Computed values

- InGeS3 in C2/m: r2SCAN+rVV10 energy above the convex hull 87 meV/atom, E_coh per atom 3.67 eV per atom, D_calc 4.16 g/cm^3
- K3GaSe3 in P2_1/c: r2SCAN+rVV10 energy above the convex hull 0.0 meV/atom, E_coh per atom 3.25 eV per atom, D_calc 3.32 g/cm^3
- BaAg2MgF6 in P2_1/c: DFT (r2SCAN) energy above the convex hull 77 meV/atom, E_coh per atom 4.27 eV per atom, D_calc 5.37 g/cm^3
- YRhNpO6 in P-31c: r2SCAN+U energy above the convex hull 51 meV/atom, D_calc 7.29 g/cm^3